| compound | symmetry | theory | result | measured |
|---|---|---|---|---|
| Ni2Mn3F10 | C2/m | r2SCAN+U | density 4.28 g/cm³; energy above competing phases 4 meV/atom | - |
| GePS | Cmcm | r2SCAN meta-GGA | density 3.12 g/cm³; energy above competing phases 107 meV/atom; cohesive energy 3.53 eV/atom | - |
| Sc2B | R-3m | DFT-LDA | density 3.47 g/cm³; states at Fermi level 1.08 per eV per atom | - |
| NdN | P6_3mc | GGA-PBE | density 6.50 g/cm³; energy above competing phases 47 meV/atom | NdN (phase not stated): density = 7.69 g/cm³ (theoretical density, cubic) |
| Rb2O | R-3m | rev-vdW-DF2 | density 3.59 g/cm³; energy above competing phases 30 meV/atom | Rb2O (cubic, Fm-3m): density = 4 g/cm³ (298 K) |
| PbF2 | I4/mmm | GGA-PBE | density 8.85 g/cm³; energy above competing phases 249 meV/atom; cohesive energy 3.88 eV/atom | PbF2 (phase not stated): density = 8.24 g/cm³ (298 K), cohesive energy = 3.51 eV per atom (heats of formation) |
| Ru2GdCP | Cmcm | r2SCAN meta-GGA | density 9.08 g/cm³; energy above competing phases -38 meV/atom; cohesive energy 6.28 eV/atom; states at Fermi level 0.32 per eV per atom | - |
| Be2PdB | P-3m1 | r2SCAN meta-GGA | density 5.62 g/cm³; energy above competing phases 363 meV/atom; cohesive energy 4.46 eV/atom; states at Fermi level 0.36 per eV per atom | - |